First-principles data

Q: What does GGA-PBEsol give for BiAsO4 (I-4)?
A: The volume of the conventional unit cell is 284.1 Å³ and the number of atoms in the cell is 12.

Q: What does rev-vdW-DF2 give for GeAsF7 (No. 160)?
A: The volume of the conventional unit cell (hexagonal axes) is 499.0 Å³, the number of formula units Z is 3 and the volume per atom is 18.48 Å³.

Q: What does GGA-PBEsol give for Pd3Fe (No. 12)?
A: The volume of the conventional unit cell is 111.8 Å³, the number of atoms in the cell is 8 and the volume per atom is 13.98 Å³.

Task: estimate the r2SCANh result for Cu8Cd15ZnIn7BS32 (P1).
Answer: volume of the conventional unit cell (64 atoms) 1439 Å³

Q: What does r2SCAN+rVV10 give for YPdTe2 (No. 164)?
A: The volume of the conventional unit cell (8 atoms) is 227.9 Å³.

Q: What does PET-OMat-S (machine-learned potential) give for Li2CoMnO4 (I-4m2)?
A: The volume of the conventional unit cell (Z = 2) is 143.2 Å³.

Q: What does r²SCAN give for W3Rh5 (No. 38)?
A: The volume of the conventional unit cell is 229.6 Å³ and the number of formula units Z is 2.

Task: estimate the GGA-PBEsol result for Nb3Mo2Ru (No. 65).
Answer: volume of the conventional unit cell (24 atoms) 383.3 Å³

Task: estimate the r²SCAN result for ThPd2Si2 (No. 139).
Answer: volume of the conventional unit cell (Z = 2) 178.5 Å³

Task: estimate the PET-MAD-S 1.6 (machine-learned potential) result for In4Se5S (No. 6).
Answer: volume of the conventional unit cell (10 atoms) 270.1 Å³

Task: estimate the MACE-MPA-0 (machine-learned potential) result for CrCu4 (No. 87).
Answer: volume of the conventional unit cell (10 atoms) 126.7 Å³

Q: What does r²SCAN give for ZrTiGa (P4/nmm)?
A: The volume of the conventional unit cell (6 atoms) is 112.2 Å³.